Computed values

When tetragonal Ni<sub>2</sub>PrSi<sub>2</sub> (I4/mmm, #139) is calculated with r2SCAN, the unit-cell volume is 158.4 Å³ and the number of atoms in the cell is 10.

We ran EAM (force field) on monoclinic NiCoAu<sub>5</sub>Fe<sub>3</sub> (Pm, #6) and found that its unit-cell volume (10 atoms) is 141.2 Å³.

When orthorhombic Be<sub>2</sub>Ta<sub>2</sub>Si (Cmcm, #63) is calculated with r²SCAN+rVV10, the unit-cell volume (20 atoms) is 254.2 Å³.

When rhombohedral BeLa<sub>2</sub>GeO<sub>6</sub> (R-3, #148) is calculated with r2SCAN, the unit-cell volume (hexagonal axes) is 321.0 Å³, the number of formula units Z is 3 and the volume per atom is 10.70 Å³.

We ran r²SCAN+rVV10 on hexagonal MoW<sub>3</sub>Se<sub>2</sub>S<sub>6</sub> (P-6m2, #187) and found that its unit-cell volume is 224.5 Å³ and its number of formula units Z is 1.

When NiPd2Pt3 (C2/c) is calculated with r2SCAN, the unit-cell volume (Z = 4) is 350.4 Å³ and the volume per atom is 14.60 Å³.

We ran HSE06 on orthorhombic LiBO<sub>2</sub> (C222, #21) and found that its unit-cell volume is 167.8 Å³, its number of formula units Z is 6 and its volume per atom is 6.990 Å³.

We ran SevenNet-l3i5+D3(BJ) (machine-learned potential) on tetragonal C<sub>8</sub>H<sub>32</sub>N<sub>4</sub>O<sub>16</sub>P<sub>4</sub> (I-4, #82) and found that its unit-cell volume is 1134 Å³, its number of formula units Z is 2 and its volume per atom is 8.857 Å³.

When tetragonal ZnCuMg<sub>4</sub> (I422, #97) is calculated with PET-OMat-S (machine-learned potential), the unit-cell volume (12 atoms) is 226.8 Å³.

We ran rigid-ion Morse (force field) on tetragonal Sn<sub>2</sub>SrCaO<sub>6</sub> (P4/mmm, #123) and found that its unit-cell volume is 132.0 Å³, its number of atoms in the cell is 10 and its volume per atom is 13.20 Å³.

When tetragonal MgKAs (P4/nmm, #129) is calculated with HSE06, the unit-cell volume (Z = 2) is 161.3 Å³.

When orthorhombic Cs<sub>4</sub>CNCl<sub>3</sub> (Aem2, #39) is calculated with r2SCAN, the unit-cell volume is 1163 Å³ and the number of formula units Z is 4.

We ran PBE on rhombohedral ZnHgC<sub>2</sub>O<sub>6</sub> (R-3, #148) and found that its unit-cell volume (hexagonal axes) is 338.2 Å³ and its number of formula units Z is 3.

When monoclinic VZr<sub>2</sub>S<sub>4</sub>Te<sub>2</sub> (Cm, #8) is calculated with rev-vdW-DF2, the unit-cell volume (18 atoms) is 437.9 Å³.

We ran SevenNet-0 (machine-learned potential) on trigonal In<sub>3</sub>TlP<sub>4</sub> (P3m1, #156) and found that its unit-cell volume is 216.8 Å³ and its number of formula units Z is 1.

When trigonal Al<sub>2</sub>Ga (P-3m1, #164) is calculated with PET-MAD-S 1.6 (machine-learned potential), the unit-cell volume is 48.74 Å³ and the number of formula units Z is 1.

We ran PET-OMat-S+D3(BJ) (machine-learned potential) on orthorhombic In<sub>2</sub>CuAsTe<sub>2</sub> (F222, #22) and found that its unit-cell volume (24 atoms) is 705.2 Å³.

We ran r²SCAN+rVV10 on orthorhombic MoO<sub>2</sub>Cl<sub>2</sub> (Pmm2, #25) and found that its unit-cell volume (Z = 1) is 118.7 Å³.

When monoclinic Cd<sub>4</sub>Mg<sub>2</sub>S<sub>2</sub>Te<sub>3</sub>Se (C2, #5) is calculated with r2SCAN, the unit-cell volume (Z = 2) is 582.2 Å³.

We ran r2SCAN on orthorhombic FeCa<sub>2</sub>O<sub>3</sub> (Immm, #71) (remark: doubtful) and found that its unit-cell volume is 153.5 Å³ and its number of atoms in the cell is 12.

When zinc-blende SiGe (F-43m) is calculated with r2SCAN, the unit-cell volume is 170.3 Å³ and the number of formula units Z is 4.

We ran PBEsol on SrC2-II (C2/c) and found that its unit-cell volume (12 atoms) is 223.8 Å³.

When calomel (HgCl) is calculated with PBEsol+D3(BJ), the unit-cell volume is 201.9 Å³, the number of atoms in the cell is 8 and the volume per atom is 25.24 Å³.

When monoclinic InScN<sub>2</sub> (P2/m, #10) is calculated with LDA, the unit-cell volume (12 atoms) is 138.0 Å³.

When cubic SnNi<sub>2</sub>O<sub>4</sub> (Fd-3m, #227) is calculated with rigid-ion Morse (force field) (remark: not the ground state), the unit-cell volume (Z = 8) is 634.6 Å³.

When hexagonal Ga<sub>2</sub>FeSi (P6<sub>3</sub>/mmc, #194) is calculated with PET-OMat-S (machine-learned potential), the unit-cell volume is 111.0 Å³, the number of formula units Z is 2 and the volume per atom is 13.88 Å³.

When cubic Al<sub>3</sub>InAs<sub>4</sub> (P-43m, #215) is calculated with LDA, the unit-cell volume is 187.8 Å³ and the number of formula units Z is 1.

When monoclinic HgMg<sub>5</sub>O<sub>6</sub> (C2/m, #12) is calculated with MACE-MPA-0 (machine-learned potential), the unit-cell volume is 253.5 Å³ and the number of atoms in the cell is 24.

When cubic CoTiLiSi (F-43m, #216) is calculated with r2SCAN, the unit-cell volume (16 atoms) is 185.3 Å³.

When tetragonal RuSe<sub>2</sub> (P4<sub>2</sub>/mnm, #136) is calculated with revTPSS, the unit-cell volume is 120.5 Å³ and the number of atoms in the cell is 6.

We ran PBE on tetragonal MoW (P4/nmm, #129) and found that its unit-cell volume is 64.17 Å³ and its number of formula units Z is 2.

We ran r2SCAN on orthorhombic SnRbCsClI<sub>5</sub> (Imm2, #44) and found that its unit-cell volume is 784.3 Å³ and its number of formula units Z is 2.